Calculated properties

Q: What does r2SCAN + SOC give for monoclinic Na3Mn2SbO6 [C2/m]?
A: The MAE/V is 0.091 MJ/m³ and the magnetocrystalline anisotropy (MCA) is 0.040 meV per magnetic atom.

Q: What does DFT-r2SCAN give for YPd2CuAl4 [R-3m]?
A: The principal EFG component Vzz at the Y site is 0.45 ×10²¹ V/m², the quadrupole asymmetry parameter for yttrium is 0.00, the principal EFG component Vzz at the Cu site is -0.95 ×10²¹ V/m², the quadrupole asymmetry parameter for copper is 0.00, the unsigned quadrupole coupling constant (QCC) of Cu is 5.08 MHz and the Cu NQR frequency ν_NQR (highest line) is 2.54 MHz.

Q: What does DFT-r2SCAN give for hexagonal Fe7P4 [P-6m2]?
A: The bulk resistivity times mean free path along the axis where the product is largest is 79.1 ×10⁻¹⁶ Ω m².

Q: What does DFT-r2SCAN give for monoclinic Ga4SnS7 [Pc]?
A: The enthalpy of formation is -0.78 eV per atom.

As measured, UPdSn (P63/mmc) has a band gap of 0 eV (CaIn2 type, a metal, no gap).
Task: estimate the DFT-r2SCAN result for UPdSn [P63/mmc].
Answer: theoretical band gap in the presence of spin-orbit coupling 0.00 eV

Task: estimate the PET-MAD-S 1.6+D3(BJ) (machine-learned potential) result for KGeP [P3m1].
Answer: cell volume per atom 24.6 Å³ per atom

Task: estimate the HSEsol result for gahnite (zinc aluminate).
Answer: theoretical band gap 6.07 eV

Q: What does r2SCAN+U+rVV10 give for Fr2Mn3Cl8 [C2/m]?
A: The average QTAIM charge of Fr is 0.89 e, the average QTAIM charge of Mn is 1.46 e and the average QTAIM charge of Cl is -0.77 e.

Task: estimate the DFT-r2SCAN result for orthorhombic Y2IrPtIn4 [Amm2].
Answer: DOS at EF 0.51 per eV per atom

Q: What does B3PW91 give for a neutral missing S atom (site 1 of 3) in trigonal TiSn3S6Se2 [P-3m1] (supercell size: 36 atoms) (remark: doubtful: the cells may differ in a second way, such as a distortion that only some of them made, so their differences needn't come from the stated change)?
A: The theoretical largest energy gap near the Fermi level is 1.639 eV and the theoretical gap between the highest occupied and lowest unoccupied levels is 1.639 eV.

Task: estimate the DFT-PBEsol result for thortveitite-type scandium pyrogermanate (-1.5% (100) biaxial strain).
Answer: strain energy 3.109 meV atom⁻¹ and average in-plane stress (σxx + σyy)/2 (tensile > 0) -2.677 GPa

Q: What does DFT-HSE06 give for cubic InNbF6(110) [Fm-3m] (outermost layer 2 F, subsurface InNbF2, from the bulk band edges)?
A: The surface electron affinity is 3.91 eV.

Q: What does r2SCAN+rVV10 give for trigonal Cs2La2TeS3 [P3m1]?
A: The distance between the nearest lanthanum and sulfur atoms is 2.92 Å, the distance between the nearest lanthanum and tellurium atoms is 3.20 Å and the distance between the nearest cesium and sulfur atoms is 3.53 Å.

Q: What does r2SCAN, against HSE06's band edges give for a P substitutional on S in cubic Ca3PbS4 [I-43m]?
A: The acceptor transition level of the dopant relative to the valence-band maximum is 0.75 eV and the ionization energy of the deepest defect level, measured from the nearer band edge is 0.75 eV.

Task: estimate the PET-OMat-S (machine-learned potential) result for orthorhombic Cr4AlGa [Cmmm].
Answer: arithmetic mean of the Voigt and Reuss shear moduli 90.67 GPa, Hill Young's modulus EH 221.8 GPa, isotropic Poisson ratio (VRH) 0.223, longitudinal sound velocity vl (polycrystalline) 6.160 km/s, vt (polycrystal) 3.678 km/s and Debye temperature from elastic wave velocities 521.1 K

Task: estimate the DFT-r2SCAN result for rhombohedral Li4Pd3Si [R32].
Answer: electron occupation of the 4d subshell per palladium atom 9.5, band center ε_4d − EF of occupied Pd states -3.17 eV, electron occupation of the 3p subshell per silicon atom 3.0 and band center ε_3p − EF of occupied Si states -3.76 eV

Q: What does DFT-r2SCAN give for tetragonal Ag4ZnGa4 [I4/mmm]?
A: The cell volume per atom is 16.7 Å³ per atom.

Task: estimate the DFT-r2SCAN result for orthorhombic BaYAgS3 [Cmcm] (T/K = 300).
Answer: 50% thermal conductivity accumulation frequency 46 cm⁻¹ and 90% thermal conductivity accumulation frequency 139 cm⁻¹

Q: What does WC give for rhombohedral VRuCoSi3 [R3m] (+2% (0001) biaxial strain)?
A: The electronic density of states near the Fermi level (within about 0.2 eV) is 0.882 states/eV per atom.

Q: What does r2SCAN+U give for tetragonal K5Ti3F14 [P4/mnc]?
A: The maximum phonon wavenumber is 592 cm⁻¹.

Task: estimate the r2SCAN with HSE06 band edges result for Pd3Cu on amorphous ZrO2 (remark: a learned potential made the glass; doubtful).
Answer: p-type barrier height 3.10 eV

Task: estimate the DFT-r2SCAN result for cubic ZrCoAs [F-43m].
Answer: enthalpy of formation -0.89 eV per atom

Q: What does DFT-r2SCAN give for a neutral Ga vacancy in LaMgGa [P-62m] (site 1a at 0 0 0, Ga-rich)?
A: The ΔEf without atomic relaxation is 2.50 eV.

Task: estimate the DFT-r2SCAN result for trigonal MoNiP8 [P-31c].
Answer: centroid of the Mo-projected phonon DOS 168 cm⁻¹, centroid of the Ni-projected phonon DOS 242 cm⁻¹ and centroid of the P-projected phonon DOS 317 cm⁻¹